CsPN2 (No. 227); DFT-PBEsol; K_0 174 GPa
PtRhTi2Ge2 (No. 187); DFT-PBEsol; lowest q = 0 optical phonon frequency ν_opt (minus sign if imaginary) 78.15 cm^-1
ReGa24B7N32 (No. 1); DFT (r2SCAN); shear modulus μ 115 GPa; modulus of elasticity in tension 289 GPa
InAg3Ca3 (No. 12); DFT (r2SCAN); nearest-neighbour bond length d(Ag–In) 2.74 Å; shortest Ag–Ag distance 2.76 Å; nearest-neighbour bond length d(Ca–Ag) 3.20 Å
Zr5Ge2Bi2 (No. 64); DFT (r2SCAN); reflectivity for light of wavelength 450 nm 41 %; reflectivity for light of wavelength 550 nm 45 %; reflectivity for light of wavelength 633 nm 45 %; reflectivity for light of wavelength 650 nm 45 %
MoNb2B6 (No. 191); DFT (r2SCAN); max. atomic-sphere spin moment m_s 0.34 μ_B
Fe3OF5 (No. 65); r²SCAN+U; shear modulus μ 38.7 GPa; modulus of elasticity in tension 105 GPa; Poisson ratio (ν) 0.36; theoretical density 4.35 g/cm³; incompressibility K 122 GPa; universal anisotropy index A^U 1.8
Pr4O8PCl (No. 31); the Bethe-Salpeter equation (on r²SCAN's bands, from G0W0's gap) (remark: 4f levels left out); calculated first bright exciton energy (based on the G0W0 gap) 6.24 eV
monoclinic HfO2 (P21/c), Al on Hf's site next to Si on Hf's site; PBE0 (remark: the host may rearrange around Al_Hf–Si_Hf(+1)); binding energy E_b (energy released on pairing) for Al_{Hf}⁰ + Si_{Hf}⁺¹ -> (Al_{Hf}-Si_{Hf})⁺¹ 0.89 eV
AuBaP (No. 194); r²SCAN+rVV10; imaginary dielectric function ε_2 (interband only) at 3 eV 8.7; imaginary dielectric function ε_2 (interband only) at 5 eV 7.4
AsPoBr (No. 156); r²SCAN+rVV10; density of states at the Fermi level with spin-orbit coupling 0.00 per eV per atom
C8H8N2O2 (P-1); r²SCAN with spin–orbit coupling; electronic band gap at the r2SCAN+SOC level 3.09 eV
GaIr2Mg (No. 123); DFT (r2SCAN); Ir 5d partial density of states at the Fermi level per eV per Ir atom 0.29; Ga 4s partial density of states at the Fermi level per eV per Ga atom 0.017; Ga 4p partial density of states at the Fermi level per eV per Ga atom 0.14
Cu15Ni2Sr2 (No. 166); DFT (r2SCAN); mean net atomic charge of Sr from Bader analysis 1.34 e; mean net atomic charge of Ni from Bader analysis -0.09 e; mean net atomic charge of Cu from Bader analysis -0.17 e
AlSbO3S (No. 148); r²SCAN+rVV10; formation energy per atom -1.83 eV per atom
Zr2TaFe (P4mm); DFT (r2SCAN); K_0 115 GPa